KPb2UCl8 (potassium lead uranium chloride) in P2/m was studied in r2SCAN+U, where its ΔE_hull equals 56 meV/atom and its mass per unit volume equals 4.05 g/cm3.